Calculated properties

Crystal	Space group	Method	C_abs/V of a small sphere in water (400–700 nm) [μm²/μm³]	C_abs/V of a small sphere in water (700–1350 nm) [μm²/μm³]
ZnTi4N3	P63/mmc	r²SCAN	20	5.0
In3SnSe4	I4/mmm	r2SCAN+rVV10	11	12
LaPdPt2	P4/mmm	r²SCAN	10	5.6
Sc5Ti	Cmmm	r²SCAN	18	6.7